DFT results

crystal	space group	method	remark	piezoelectric strain coefficient (d11) [pC/N]	piezoelectric strain coefficient (d14) [pC/N]	piezoelectric strain coefficient (d15) [pC/N]	piezoelectric strain coefficient (d22) [pC/N]	piezoelectric strain coefficient (d31) [pC/N]	piezoelectric strain coefficient (d33) [pC/N]
GeP₂Se₆	R3	r2SCAN+rVV10 and r2SCAN	signs depend on the cell's orientation	0.1	-10.3	9.8	-2.8	-0.2	1.4